Crystal & Symmetry & Theory & Resistivity times mean free path along worst axis [×10⁻¹⁶ Ω m²] \\
\hline
Al$_{2}$Ca$_{3}$ & #15 & r²SCAN & 30.6 \\